DFT results

1. (11-2)-oriented Sr2CaLa2Zr3O12 surface in P1: r²SCAN surface formation energy 1.2 J/m^2
2. Zr2FeIn in P4/mmm, (110) surface, 6.7 Å film: MACE-MPA-0 (machine-learned potential) surface formation energy 1.4 J/m^2
3. (021)-oriented Sr2CdAs2 surface in Cmc2_1: r²SCAN (remark: may be polar) surface formation energy 0.8 J/m^2
4. (001)-oriented Ba7SrTi8O24 surface in I4mm: r²SCAN surface formation energy 1.1 J/m^2
5. (100)-oriented RbN2 surface in Immm: r²SCAN surface formation energy 0.2 J/m^2
6. (11-20)-oriented Sm-type Li surface: r²SCAN+rVV10 surface formation energy 0.5 J/m^2
7. (110)-oriented Zr4NbTe4 surface in I4/m: r²SCAN+rVV10 surface formation energy 0.6 J/m^2
8. (0001)-oriented Cs3Sc8Zr4O8N8 surface in P3: r²SCAN+rVV10 surface formation energy 0.2 J/m^2
9. (11-20)-oriented LaPdP surface in P6_3/mmc, 4.2 Å film: HISS (remark: doubtful: it includes the strain energy of another functional's geometry) surface formation energy 1.2 J/m^2
10. Mg11BeSnSi11As24 in P1, (22-1) surface: r²SCAN (remark: may be polar) surface formation energy 0.8 J/m^2
11. (10-14)-oriented 3R-CaSi2 surface, Si-terminated, with Ca beneath: r²SCAN surface formation energy 0.9 J/m^2
12. (100)-oriented InAl4PSb4 surface in I-4, 9.6 Å film: PBEsol surface formation energy 0.9 J/m^2